DFT results

compound	space group	case	theory	energy of cleavage [J/m^2]
WMoO$_{6}$	Pm	atomically thin sheet, layer count 2	rev-vdW-DF2	0.3
BP	Fmm2	atomically thin sheet, layer count 3	LDA	0.1